1. Ti4NbIn5 (P4/mmm): r²SCAN 3d-projected electron count per Ti site in the occupied bands 2.9, band center ε_3d − EF of occupied Ti states -1.19 eV, 4d-projected electron count per Nb site in the occupied bands 4.3, band center ε_4d − EF of occupied Nb states -2.10 eV, 5s-projected electron count per In site in the occupied bands 1.1, band center ε_5s − EF of occupied In states -6.35 eV
2. Th(SO4)(OH)2 (Pnma): r²SCAN 3p-projected electron count per S site in the occupied bands 1.2, centre of gravity of the occupied S 3p states with respect to the top of the valence band -6.12 eV, 2p-projected electron count per O site in the occupied bands 4.8, centre of gravity of the occupied O 2p states with respect to the top of the valence band -2.48 eV
3. MgTiPdAu (F-43m): r²SCAN 3d-projected electron count per Ti site in the occupied bands 2.9, band center ε_3d − EF of occupied Ti states -2.01 eV, 4d-projected electron count per Pd site in the occupied bands 9.4, band center ε_4d − EF of occupied Pd states -3.40 eV, 5d-projected electron count per Au site in the occupied bands 9.6, band center ε_5d − EF of occupied Au states -5.48 eV
4. La2YAl (P4mm): r²SCAN 3p-projected electron count per Al site in the occupied bands 2.1, band center ε_3p − EF of occupied Al states -1.63 eV
5. Ca2Pt4InGe3 (P-4m2): r²SCAN 5d-projected electron count per Pt site in the occupied bands 9.1, band center ε_5d − EF of occupied Pt states -3.74 eV, 5s-projected electron count per In site in the occupied bands 1.2, band center ε_5s − EF of occupied In states -6.16 eV, 5p-projected electron count per In site in the occupied bands 2.2, band center ε_5p − EF of occupied In states -3.83 eV
6. La3NiRh6Pt2 (R-3m): r²SCAN 4d-projected electron count per Rh site in the occupied bands 8.2, band center ε_4d − EF of occupied Rh states -2.35 eV, 5d-projected electron count per Pt site in the occupied bands 8.9, band center ε_5d − EF of occupied Pt states -3.26 eV
7. MgPd9Sb2 (P4/mmm): r²SCAN 4d-projected electron count per Pd site in the occupied bands 9.4, band center ε_4d − EF of occupied Pd states -2.74 eV, 5s-projected electron count per Sb site in the occupied bands 1.6, band center ε_5s − EF of occupied Sb states -9.80 eV, 5p-projected electron count per Sb site in the occupied bands 3.0, band center ε_5p − EF of occupied Sb states -4.93 eV
8. C32H26F10N2O4 (P-1): r2SCAN+rVV10 2p-projected electron count per N site in the occupied bands 3.5, centre of gravity of the occupied N 2p states with respect to the top of the valence band -5.83 eV, 2p-projected electron count per F site in the occupied bands 5.2, centre of gravity of the occupied F 2p states with respect to the top of the valence band -6.36 eV
9. BaPd2Al3 (Cmcm): r²SCAN 5p-projected electron count per Ba site in the occupied bands 5.9, band center ε_5p − EF of occupied Ba states -13.67 eV, 4d-projected electron count per Pd site in the occupied bands 9.3, band center ε_4d − EF of occupied Pd states -3.82 eV, 3p-projected electron count per Al site in the occupied bands 2.4, band center ε_3p − EF of occupied Al states -2.85 eV
10. C30H18N4O6 (P1): r2SCAN+rVV10 2p-projected electron count per C site in the occupied bands 2.7, centre of gravity of the occupied C 2p states with respect to the top of the valence band -5.06 eV, 1s-projected electron count per H site in the occupied bands 0.7, centre of gravity of the occupied H 1s states with respect to the top of the valence band -6.03 eV, 2p-projected electron count per O site in the occupied bands 4.3, centre of gravity of the occupied O 2p states with respect to the top of the valence band -4.35 eV
11. NaTlTiF6 (P312): r²SCAN 2p-projected electron count per F site in the occupied bands 5.6, centre of gravity of the occupied F 2p states with respect to the top of the valence band -2.80 eV
12. Ba4LaS5 (I4/m): r2SCAN+rVV10 5p-projected electron count per Ba site in the occupied bands 6.0, band center ε_5p − EF of occupied Ba states -14.19 eV, 5d-projected electron count per La site in the occupied bands 1.9, 4f-projected electron count per La site in the occupied bands 0.2, band center ε_4f − EF of occupied La states -3.39 eV, 3p-projected electron count per S site in the occupied bands 5.2